Computed values

[DFT-r2SCAN] 21R-silicon carbide (#160), under an applied pressure of 6 GPa: electron band mass = 0.48 m0; vs experimental value: SiC (phase not stated) at ambient pressure: electron mass 0.6 m_e
[DFT-HSE06] KYTe2 (#166): computed lowest direct bandgap = 3.02 eV, computed fundamental gap including spin–orbit effects = 1.66 eV, computed minimum vertical band gap in the presence of SOC = 2.69 eV
[DFT-PBEsol] K2Au4AsP (#7), superlattice with 2/2 periodicity (remark: doubtful: the gap is so narrow that the bands may be inverted): hole conductivity effective mass (directional harmonic mean) = 0.136 m0
[HSE06 + SOC] HfSe2 (R-3m): Seebeck coefficient at zero doping and T = 600 K = 2 μV/K, Seebeck coefficient at zero doping and T = 900 K = -46 μV/K
[TPSSh] arsenopyrite (iron arsenic sulfide), under an applied pressure of 4.5 GPa: computed energy band gap = 1.32 eV; vs experimental value: FeAsS (P21/c) at ambient pressure: band gap 0.78 eV
[DFT-r2SCAN] Hf4ZrMnSb2 (#140): occupation n_5s per Sb atom = 1.4, barycentre of the filled part of the Sb 5s band referenced to the Fermi energy = -10.50 eV, occupation n_5p per Sb atom = 3.6, barycentre of the filled part of the Sb 5p band referenced to the Fermi energy = -3.88 eV
[r2SCAN + SOC] ZnAlSbTe (R3m): intrinsic conductivity per unit relaxation time (σ/τ) at T = 900 K = 0.00057 ×10¹⁸ per Ω m s
[r2SCAN+rVV10] Nb2O5-SiO2-TiO2 glass (40.8 mol% Nb2O5 and 9.9 mol% TiO2, balance SiO2) (remark: a learned potential made the glass): c_v (harmonic, 100 K) = 0.216 kJ/(kg K), c_v (harmonic, 150 K) = 0.328 kJ/(kg K), c_v (harmonic, 200 K) = 0.418 kJ/(kg K), c_v (harmonic, 250 K) = 0.488 kJ/(kg K), c_v (harmonic, 300 K) = 0.543 kJ/(kg K), c_v (harmonic, 400 K) = 0.621 kJ/(kg K)
[r2SCAN+rVV10] LaP(100) (Fm-3m) with a Ca3BiN(100) (Pm-3m) overlayer: ideal work of separation (W_sep) = 1.09 J/m^2, shortest nearest-neighbor distance across the interface = 2.34 Å
[DFT-r2SCAN] InAs(001) with a Pd2Si overlayer: interface energy per unit area = 0.781 J/m^2
[r2SCAN+rVV10] AuSbBr4 (#15): formation energy per atom = -0.39 eV/atom
[DFT-r2SCAN] LuBiRu2O7 (#227), substitutionally disordered alloy: ΔE_mix = 0.7 meV atom⁻¹, regular-solution interaction parameter = 0.016 eV per shared site, net spin moment m_s = 0.00 μ_B/atom, D_calc = 8.74 g cm⁻³, volume in excess of the Vegard's law prediction = 0.2 %
[DFT-r2SCAN] LiIr (#187): position of the reflectivity dip = 660 nm, minimum reflectance of the dip = 39 %
[DFT-r2SCAN] Sr2Ag4ZnAl3 (#115): V/N = 22.0 Å3/atom
[DFT-r2SCAN] TiMn2Rh (P4mm): maximum atomic magnetic moment μ_max = 3.92 μB, spontaneous magnetization = 0.42 T, magnitude of the spin polarization at the Fermi level = 9 %, energetic preference for ferromagnetism over the lowest-lying alternative ordering = -207 meV per magnetic atom
[r2SCAN+U] V25O32 (#1) (remark: not an altermagnet): transport spin polarization for the optimal current direction = 0.00 %, maximal altermagnetic spin-splitting energy = 0.00 eV, mean altermagnetic spin-splitting energy ⟨ΔE⟩ = 0.000 eV